| Crystal | Space group | Functional | Bulk modulus K [GPa] | experiment |
|---|---|---|---|---|
| Zr3Co | Cmcm | r2SCAN | 100 | - |
| Ca₃Cr₂Si₃O₁₂ | Ia-3d | B3LYP | 153 | bulk modulus = 165.2 GPa (uvarovite) |
| AgZn₈Ga₂ | C2/m | r2SCAN | 79 | - |
| HfPd₂Zn | I4/mmm | r2SCAN | 169 | - |